Simulation summary

- monoclinic Bi2Sn4Se7 [C2/m]: r2SCAN+rVV10 average on-site IFC (Bi) 65 N/m, average on-site IFC (Sn) 53 N/m, average on-site IFC (Se) 56 N/m
- orthorhombic Y6Mg5Sn [Cmmm]: DFT (r2SCAN) elastic stiffness C11 103 GPa, elastic stiffness C12 3.8 GPa, elastic stiffness C13 40.1 GPa, elastic stiffness C22 101 GPa, elastic stiffness C23 38.9 GPa, elastic stiffness C33 66.9 GPa
- FeTi2(PO4)3 [R-3c]: Meep, on r2SCAN+U with the gap of HSE06 wire grid polarizer contrast ratio at 248 nm 10.9 dB, wire-grid polarizer transmittance at 248 nm 62 %
- monoclinic Ca2ScHfP4 [P2/m]: DFT (r2SCAN) plasma frequency 3.08 eV, RMS Fermi velocity 5.18 ×10⁵ m/s, resistivity–mean free path product (ρλ) 28.5 ×10⁻¹⁶ Ω m², minimum plasma energy ħω_p 2.34 eV, maximum plasma frequency 3.43 eV, ρ0λ along the best axis 23.5 ×10⁻¹⁶ Ω m²